First-principles data

Within HSE06 hybrid DFT, In on Ga's site next to interstitial Ga in wurtzite GaN (space group P63mc) (remark: the host may rearrange around In_Ga–Ga_i(-1)) is found to have a transition level above valence band (+1/-1) of 3.18 eV and a transition level below conduction band (+1/-1) of 0.02 eV.
Fe2NiSi (space group F-43m) was studied in r2SCAN meta-GGA, where its nearest neighbours (Fe–Fe) equals 2.44 Å, its nearest neighbours (Fe–Ni) equals 2.44 Å and its nearest neighbours (Fe–Si) equals 2.44 Å.
PaTiBr6 (space group #12) was studied in r2SCAN+U+rVV10 shifted to the HSE06 gap, where its refractive index at long wavelengths equals 1.97, its electronic permittivity equals 3.88, its refractive index at 589 nm equals 2.06, its birefringence at long wavelengths equals 0.135, its birefringence at 589 nm equals 0.208 and its onset of direct absorption at 1 per μm equals 2.81 eV.
Within r2SCAN+rVV10, CuMgIn2Te4 (space group #121) is found to have a width of hyperbolic range of 0.00 eV and a mean interband ε2 from 800 to 2500 nm of 0.91.
Within r2SCAN+rVV10, P63/mmc WSe2(0001) on P63mc ZnO(0001)A is found to have a work of separation of 0.58 J/m², a shortest distance across of 2.75 Å and an interface dipole of -0.66 eV.
Within a dielectric-dependent hybrid with spin–orbit coupling, the β-Al0.5In0.25Ga1.25O3/β-(AlxGa1−x)2O3 (x = 0.125) interface on a (−201) β-Ga2O3 substrate is found to have an electron barrier from the first layer into the second of -0.096 eV, a theoretical first layer's gap of 5.183 eV and a theoretical second layer's gap of 5.247 eV.
Within r2SCAN meta-GGA, La2IrSn4 (space group #38) is found to have a mean Bader basin volume (La) of 24.1 Å³, a mean Bader basin volume (Ir) of 26.0 Å³ and a mean Bader basin volume (Sn) of 29.0 Å³.
the half-Heusler TiPtSn(100) surface (space group #216) (terminated by a half-occupied layer of Pt over TiSn) was studied in r2SCAN meta-GGA, where its work function equals 4.19 eV.